Computed values

[DFT (PBEsol)] Co2RhTa (space group P4/mmm): cell volume (Z = 1) = 50.00 Å³
[rev-vdW-DF2] BrCdF2Tl (space group P4mm): cell volume = 121.1 Å³, number of formula units Z = 1, volume per atom = 24.21 Å³
[r²SCAN+U] 2H delafossite cuprous ferrite: cell volume (8 atoms) = 91.68 Å³
[HSE06 hybrid DFT] β-chromium phosphate: cell volume (Z = 4) = 247.9 Å³
[DFT (PBEsol)] HfN2Zr2 (space group Immm): cell volume (10 atoms) = 141.0 Å³
[r²SCAN+rVV10] Bi2Pb (space group P-3m1): cell volume (3 atoms) = 100.3 Å³, volume per atom = 33.44 Å³
[HSE06 hybrid DFT] As2Ba3P (space group P-62m): cell volume (Z = 2) = 421.3 Å³
[r²SCAN+rVV10] In8P6S3 (space group Imm2): cell volume (Z = 2) = 886.0 Å³